chalcopyrite magnesium silicon phosphide by r²SCAN → electron–phonon contribution to dE_g/dT near 300 K (r2SCAN phonons, no thermal expansion) -0.288 meV/K